First-principles data

Compound; Space group; Case; Theory; E_vac − E_CBM [eV]
BS2; P21/c; (10-1) slab, top layer S (out of BS), then 2 S, B (out of BS), S, B, B, S and BS, from the bulk band edges; HSE06; 3.16
Fe4Mn3O24V6; P-1; (010) slab, top layer O (out of FeO3), then FeO2 (out of FeO3) and V, from the bulk band edges; r2SCAN+U; 5.01
Cs2CeCl6; P-3m1; (01-11) surface, ending in 2 Cl over Cl, from the bulk band edges; HSE06; 5.16
NNbO3Sr2; Cmcm; (100) slab, top layer O, then Sr, from the bulk band edges; r²SCAN; 2.02